compound & space group & experiment & method & result \\
\hline
B2O3 & P3121 & B2O3 (amorphous): density 1.84 g/cm³ (293 K); B2O3 (phase not stated): cohesive energy 6.18 eV per atom & r2SCAN+rVV10 & theoretical density 1.24 g/cm3; decomposition energy ΔEd (compound minus competing phases) 76 meV atom⁻¹; crystal binding energy relative to isolated atoms 6.74 eV per atom \\
NaLiSO4 & P1, No. 1 & NaLiSO4 (hexagonal, P31c): density 2.54 g/cm³ & DFT-r2SCAN & theoretical density 2.48 g/cm3; crystal binding energy relative to isolated atoms 4.37 eV per atom \\
Li2O2 & P-6m2 & Li2O2 (P63/mmc): density 2.26 g/cm³ & DFT-r2SCAN & theoretical density 2.33 g/cm3; decomposition energy ΔEd (compound minus competing phases) 31 meV atom⁻¹; crystal binding energy relative to isolated atoms 3.71 eV per atom \\
Ba2P2PoS5 & P-1, No. 2 & - & r2SCAN+rVV10 & theoretical density 4.29 g/cm3; decomposition energy ΔEd (compound minus competing phases) 63 meV atom⁻¹; crystal binding energy relative to isolated atoms 4.17 eV per atom \\